Computed values

Calculations on Nb2GaB in P6_3/mmc, hexagonal with DFT-r2SCAN yield a Nb 4d contribution to N(EF) in states per eV per Nb atom of 0.40, a Ga 4s contribution to N(EF) in states per eV per Ga atom of 0.006, a Ga 4p contribution to N(EF) in states per eV per Ga atom of 0.11 and a B 2p contribution to N(EF) in states per eV per B atom of 0.022.
Calculations on AuIn3P2Se2 in P-4m2, tetragonal with MACE-MPA-0 (machine-learned potential) yield a mean atomic volume of 28 Å3/atom.
With DFT-r2SCAN, we obtain for TaNbZn in Cmme, orthorhombic an average atomic basin volume of tantalum from Bader analysis of 17.9 Å^3, an average atomic basin volume of niobium from Bader analysis of 17.1 Å^3 and an average atomic basin volume of zinc from Bader analysis of 15.6 Å^3.
Calculations on Na2Ga2GeSe6 in Fdd2, orthorhombic with r2SCAN+rVV10 yield a C11 of 57.0 GPa, a C12 of 18.9 GPa, a C13 of 26.7 GPa, a C22 of 47.0 GPa, a C23 of 15.1 GPa and a C33 of 32.2 GPa.
With DFT-PBEsol, we obtain for the (010) face of WVO4 in Pbcn, orthorhombic (11.0 Å film) (remark: not the ground state; doubtful) a workfunction of 5.2 eV.
With r2SCAN+rVV10, we obtain for Np-237 Moessbauer spectrometry of K2TlNpS4 in P2/m, monoclinic a δIS (Np, rel. to NpAl2) of -12 mm/s.
With DFT-r2SCAN, we obtain for LaPtAg in Pmma a number of 5d electrons per lanthanum atom in filled states of 2.0, a barycentre of the filled part of the La 5d band referenced to the Fermi energy of -2.88 eV, a number of 4f electrons per lanthanum atom in filled states of 0.2, a barycentre of the filled part of the La 4f band referenced to the Fermi energy of -2.41 eV, a number of 5d electrons per platinum atom in filled states of 9.0 and a barycentre of the filled part of the Pt 5d band referenced to the Fermi energy of -3.24 eV.
Calculations on Tl3NiCl6 in P2_1/c, monoclinic with r2SCAN+U+rVV10 yield an electric field gradient Vzz at Ni of -0.23 ×10²¹ V/m², an electric field gradient asymmetry η at the nickel nucleus of 0.49, an unsigned quadrupole coupling constant (QCC) of Ni of 0.893 MHz and a position of the highest-frequency peak in the nickel NQR spectrum of 0.464 MHz.
Calculations on LiAgPbF6 in P312, trigonal with DFT-PBEsol yield an incompressibility of 33 GPa.
Calculations on Mg5Au2Ga5 in C2/m, monoclinic with DFT-r2SCAN yield a Re εr at 633 nm wavelength of -13 and an imaginary part of the relative permittivity at 633 nm of 25.
Calculations on NiSn2 in Fm-3m, cubic with PET-OMat-S (machine-learned potential) yield an incompressibility of 69 GPa.
With DFT-r2SCAN, we obtain for glassy Si0.81Zr0.12B0.07OxNy (N/(N+O) = 0.06) (remark: a learned potential made the glass) a total dielectric constant (electronic + ionic) of 4.803.